With r2SCAN meta-GGA, we obtain for KAg4In8 (I4/mmm) a bulk modulus B of 51 GPa.
With r2SCAN meta-GGA, we obtain for BaIr2GeP (I4mm) a Ge quadrupolar coupling constant CQ (absolute value) of 19.4 MHz, a Ge NQR frequency ν_NQR (highest line) of 3.23 MHz, an EFG tensor eigenvalue Vzz for P of -2.55 ×10²¹ V/m² and an EFG asymmetry parameter η at the P site of 0.00.
With rSCAN, we obtain for TaNbNi2 (P4/mmm) a ΔEf of -0.13 eV/atom.
With GGA-PBEsol, we obtain for S_N (site 1 of 3) in Hf2Zr4CN5 (Pmmm) (1 out of 20) a N(E) within ~0.4 eV of EF of 0.315 states/eV per atom.